Simulation summary

1. magnesium aluminum oxide spinel: r²SCAN hole Fröhlich coupling constant 7.2, electron polaron coupling constant α 1.6
2. CuLa$_3$SiSe$_7$ (space group P6$_3$): r²SCAN hole Fröhlich coupling constant 1.7, electron polaron coupling constant α 1.4
3. Sc2WO6 (space group P42/mnm): r²SCAN hole Fröhlich coupling constant 3.0, electron polaron coupling constant α 3.2
4. red zinc diphosphide: r²SCAN hole Fröhlich coupling constant 0.16, electron polaron coupling constant α 0.26
5. WY$_6$O$_{12}$ (space group R$\bar{3}$): r²SCAN hole Fröhlich coupling constant 5.1, electron polaron coupling constant α 8.2
6. In$_2$TeSe$_4$ (space group I4/m): r²SCAN hole Fröhlich coupling constant 2.4, electron polaron coupling constant α 0.64
7. Cu$_2$BaTe$_2$ (space group Pnma): r²SCAN hole Fröhlich coupling constant 0.70, electron polaron coupling constant α 0.83